Calculated properties

Tb₄Zr₂N₅ [P3̄m1, no. 164], (011̄2) face | r2SCAN meta-GGA | work function: 2.82 eV
Na₂Ba₂B₁₀O₁₇(OH)₂ [C2, no. 5], CB electrons | HSE06 + spin-orbit coupling | thermopower at 300 K for a doping level of 1e+18 cm⁻³: -437 μV K⁻¹ | thermopower at 300 K for a doping level of 1e+19 cm⁻³: -244 μV K⁻¹ | thermopower at 300 K for a doping level of 1e+20 cm⁻³: -87 μV K⁻¹ | thermopower at 300 K for a doping level of 1e+21 cm⁻³: -18 μV K⁻¹
ZrIrCu [Cmcm, no. 63], under 15 GPa pressure | HSE06 hybrid DFT | lowest optical-branch frequency at the BZ center (negative for an imaginary mode): 92.56 cm-1
LiTl(IO₃)₄ [P1̄, no. 2] | HSE06 hybrid DFT | computed bandgap: 3.72 eV
MnAgIn₂Te₄ [I4̄2m, no. 121], substitutional Cd on the In site (Cd_In), 1 of 8 replaced | r2SCAN meta-GGA | near-Fermi-level density of states (DOS, window half-width ≈ 0.4 eV): 0.262 states/eV per atom | spin polarisation near the Fermi level: -59.13 % | M_tot per cell: 17.58 μB | maximum site-projected spin moment: 4.164 μB
Ni2Rh7Ir2 [P-1] | r2SCAN meta-GGA | saturation magnetization: 0.21 T | spin polarization at E_F: -1 %
ZnGe₀.₂₅Si₀.₇₅As₂ [I4̄2d, no. 122], random solid solution | r2SCAN meta-GGA | E_form: -0.27 eV per atom
VAlGe [P3₂12, no. 153] | r2SCAN meta-GGA | volume dependence of the magnetic moment, ∂ln m/∂ln V: 5.33 | bulk modulus (K): 118 GPa
Zr₅Al₃P [P6₃/mcm, no. 193] | r2SCAN meta-GGA | unscreened free-carrier plasma energy ħω_p: 2.64 eV | smallest principal Drude plasma energy ħω_p: 2.06 eV | lowest plasmon energy ħω_pl: 16.68 eV | plasmonic quality factor −ε_1/ε_2 at 633 nm: 0.00 | solar absorptance α_s (opaque): 45 % | visible light transmittance of a 10 nm film: 26 %
Fe₃Si₄O₁₂ [P1̄, no. 2] | HSE06+D3 | bulk modulus calculated with the HSE06 hybrid functional: 86 GPa | shear modulus (HSE06): 36 GPa | elastic modulus E at the HSE06 level: 94 GPa
Co4Ni3Ir [P2/m] | GGA-PBEsol | magnetic moment per atom: 1.10 μB/atom
MgAg2ZrSe4 [I-4], on the lattice of MgAg2TiSe4 | HSE12s | single-crystal elastic constant C13: 54.97 GPa | single-crystal elastic constant C33: 62.39 GPa | single-crystal elastic constant C44: 10.31 GPa | ν (Hill average): 0.433 | polycrystalline longitudinal sound velocity: 3.691 km s⁻¹ | aggregate shear-wave velocity V_S: 1.266 km s⁻¹
Ni6RuPt [P4/mmm] | r2SCAN meta-GGA | elastic stiffness C11: 300 GPa | elastic stiffness C12: 182 GPa | elastic stiffness C13: 178 GPa | elastic stiffness C33: 300 GPa | elastic stiffness C44: 128 GPa | elastic stiffness C66: 132 GPa
ZrB [R3̄m, no. 166] | PBEsol with the coupling to phonons | linear specific heat coefficient: 1.82 mJ/(mol K²)
SnFBr [P21/m], sheet, 2 layers | HSEsol (remark: doubtful: the cells may differ in a second way, such as a distortion that only some of them made, so their differences needn't come from the stated change) | surface ionization potential: 6.11 eV
Rb₃PdH₅ [P4/mbm, no. 127], substitutional Sr on the Rb site (Sr_Rb), Wyckoff site 4h, x = 0.18, y = 0.68, z = 0.5 | r2SCAN with HSE06 band edges (remark: further charges may be stable) | no. of unpaired e⁻ (charge +1): 0.00 | no. of unpaired e⁻ (charge 0): 1